Calculated properties

Calculations on MgCdGe2P4 (I-4) with r2SCAN yield a static dielectric constant of 11.8.